Simulation summary

Calculations on rhombohedral Ni$_2$MnGeO$_6$ in R3, #146 (at 600 K) with r2SCAN+U yield a frequency below which heat is carried (50%) of 96 cm-1 and a frequency below which heat is carried (90%) of 237 cm-1. Calculations on rhombohedral Sr$_3$MgPtO$_6$ in R-3c, #167 (at 300 K) with r2SCAN meta-GGA yield a frequency below which heat is carried (50%) of 70 cm-1 and a frequency below which heat is carried (90%) of 171 cm-1. Calculations on Sc2(HPO3)3 in P63/m (at 300 K) with r2SCAN meta-GGA yield a frequency below which heat is carried (50%) of 42 cm-1. With r2SCAN meta-GGA, we obtain for CsP3Zn4 in P4/mmm, tetragonal (at 300 K) a frequency below which heat is carried (50%) of 46 cm-1 and a frequency below which heat is carried (90%) of 134 cm-1.